## orthorhombic Cl1 H3 Si1 in Cmc2_1, no. 36
rVV10 results
remark: doubtful
direction-averaged hole mass mh (harmonic mean): 1.501 m0

## MgCd3S2Se2 in R3m
DFT-LDA results
direction-averaged hole mass mh (harmonic mean): 0.240 m0

## monoclinic Hg2 Mg4 S1 Se4 Te1 in Cm, no. 8
GGA-PBEsol results
remark: doubtful
direction-averaged hole mass mh (harmonic mean): 0.247 m0

## trigonal Ga4 In4 Se7 Te1 in P3m1, no. 156
r²SCAN+D3(BJ) results
direction-averaged hole mass mh (harmonic mean): 0.230 m0